First-principles data

MACE-MPA-0 (machine-learned potential) predicts that NbMoN (P4/nmm, no. 129) ((001) plane strained biaxially by -2%) has a cell volume per atom of 12.2 Å³/atom.
r2SCAN shifted to the HSE06 gap predicts that Zn5SeS4 (I-4m2) has an energy at which direct absorption first reaches 1 per micrometre of 3.10 eV, a theoretical absorption onset relative to the band gap of 0.05 eV, an energy at which direct absorption first reaches 10 per micrometre of 4.36 eV, an absorption coefficient at 589 nm from direct transitions of 0.00 per μm and an ideal solar conversion efficiency of a 0.5 micron thick PV cell without phonon-assisted absorption of 3.5 %.